r2SCAN+SOC predicts that Nb4Pt (I4/m) has a cell volume V of 173.8 Å³ and a number of formula units Z of 2.

PET-MAD-S 1.6 (machine-learned potential) gives InGa3As4 (I-42m, #121) a unit-cell volume of 386.6 Å³, a number of formula units Z of 2 and a volume per atom of 24.16 Å³.

r2SCAN meta-GGA gives Hf2MnCo3 (P6_3/mmc, #194) (remark: not the ground state) a unit cell volume of 168.5 Å³, a number of formula units Z of 2 and a volume per atom of 14.04 Å³.

r2SCAN+D3(BJ) predicts that Ta2Se3S3 (Pm, #6) has a cell volume of 323.5 Å³ and a number of formula units Z of 2.

r2SCAN meta-GGA predicts that tribarium tungstate (Ba3WO6) (Fm-3m, #225) has a cell volume V of 693.6 Å³ and a number of atoms in the cell of 40.

PET-MAD-S 1.6 (machine-learned potential) predicts that Al3InSbTe3 (Immm) has a cell volume of 407.0 Å³, a number of formula units Z of 2 and a volume per atom of 25.44 Å³.

r2SCAN+rVV10 gives Te2O3F2 (P-1, #2) a unit-cell volume (Z = 2) of 198.4 Å³ and a volume per atom of 14.17 Å³.

r2SCAN meta-GGA predicts that HoHfGe (P4/nmm, #129) has a cell volume of 134.6 Å³ and a number of atoms in the cell of 6.

PET-OMat-S (machine-learned potential) predicts that PbSiBi2 (R3m, #160) has a cell volume (hexagonal axes) of 423.5 Å³ and a number of atoms in the cell of 12.

MACE-MPA-0 (machine-learned potential) gives Co4Cu3Ag3Al4 (P-1) a cell volume (Z = 1) of 187.5 Å³.

r2SCAN meta-GGA predicts that HfCr3Zn2N2 (Cm, #8) has a conventional cell volume of 402.9 Å³ and a number of formula units Z of 4.

DFT (PBE) predicts that Li2FeP2Se6 (P312, #149) has a cell volume V (11 atoms) of 248.0 Å³ and a volume per atom of 22.55 Å³.

WC gives MgNbCo2 (Fm-3m, #225) a conventional cell volume (Z = 4) of 214.4 Å³ and a volume per atom of 13.40 Å³.

PET-MAD-S 1.6 (machine-learned potential) gives BaAg2Ga3 (P6/mmm, #191) a unit cell volume of 129.2 Å³ and a number of atoms in the cell of 6.

HSE12s gives CuZn2Ga (Pmm2, #25) a volume of the unit cell (4 atoms) of 58.36 Å³.

vdW-DF-cx predicts that scandium oxyiodide (ScOI) (Pmmn, #59) has a unit cell volume of 136.6 Å³ and a number of formula units Z of 2.

r2SCAN meta-GGA gives rhodium(III) oxide (Rh2O3) (Ia-3, #206) a unit cell volume of 872.8 Å³, a number of formula units Z of 16 and a volume per atom of 10.91 Å³.

DFT-LDA gives Cs2NaScH6 (Fm-3m) a volume of the conventional unit cell (40 atoms) of 660.0 Å³ and a volume per atom of 16.50 Å³.

HSE06 hybrid DFT gives TaMoO4 (P2/c, #13) a unit-cell volume of 139.8 Å³ and a number of atoms in the cell of 12.

r2SCAN+D4 gives octasulfur monoxide (S8O) (Cmc2_1, #36) a unit cell volume of 884.9 Å³ and a number of formula units Z of 4.

HSE06 hybrid DFT predicts that ferroelectric barium aluminate has a volume of the unit cell of 832.2 Å³, a number of atoms in the cell of 56 and a volume per atom of 14.86 Å³.

r2SCAN meta-GGA gives Y2Pt2O7 (Fd-3m) a unit cell volume of 1057 Å³ and a number of formula units Z of 8.

DFT-LDA predicts that SnGeSeTe (R3m, #160) has a cell volume (hexagonal axes) of 318.6 Å³ and a number of formula units Z of 3.

r2SCAN+rVV10 predicts that Ru2SbS3 (C2/m) has a unit cell volume of 409.4 Å³ and a number of formula units Z of 4.